Calculated properties

Within HSE06, YAlN2 in Pmc21 is found to have a BTE-calculated a-axis lattice thermal conductivity κ_L at T = 300 K at the HSE06 level of 30.91 W/mK, a κ_lat along the b axis at 300 K from the phonon Boltzmann equation in HSE06 of 12.16 W/mK, a HSE06 κ_ph(300 K) along the crystallographic c axis from the Peierls–Boltzmann equation of 22.06 W/mK, a cutoff MFP giving half of the total lattice thermal conductivity at 300 K by the BTE with the HSE06 hybrid functional of 72.6 nm, an isotopically pure mean κ_L at 300 K (HSE06, BTE) of 21.72 W/mK and a 4-phonon scattering normalised by total scattering for heat-transporting modes at 300 K (phonon Boltzmann equation, HSE06 hybrid DFT) of 4.8 %.

Y3InO6 in R-3 was studied in HSE06, where its BTE-calculated a-axis lattice thermal conductivity κ_L at T = 300 K at the HSE06 level equals 12.00 W/mK, its κ_lat along the b axis at 300 K from the phonon Boltzmann equation in HSE06 equals 12.00 W/mK, its HSE06 κ_ph(300 K) along the crystallographic c axis from the Peierls–Boltzmann equation equals 11.32 W/mK, its cutoff MFP giving half of the total lattice thermal conductivity at 300 K by the BTE with the HSE06 hybrid functional equals 95.1 nm, its isotopically pure mean κ_L at 300 K (HSE06, BTE) equals 11.78 W/mK and its 4-phonon scattering normalised by total scattering for heat-transporting modes at 300 K (phonon Boltzmann equation, HSE06 hybrid DFT) equals 2.4 %.

Within HSE06, Ca2Ti3O8 in C2/m is found to have a BTE-calculated a-axis lattice thermal conductivity κ_L at T = 300 K at the HSE06 level of 3.03 W/mK, a κ_lat along the b axis at 300 K from the phonon Boltzmann equation in HSE06 of 3.23 W/mK, a HSE06 κ_ph(300 K) along the crystallographic c axis from the Peierls–Boltzmann equation of 3.64 W/mK, a cutoff MFP giving half of the total lattice thermal conductivity at 300 K by the BTE with the HSE06 hybrid functional of 20.4 nm, an isotopically pure mean κ_L at 300 K (HSE06, BTE) of 3.27 W/mK and a 4-phonon scattering normalised by total scattering for heat-transporting modes at 300 K (phonon Boltzmann equation, HSE06 hybrid DFT) of 20.5 %.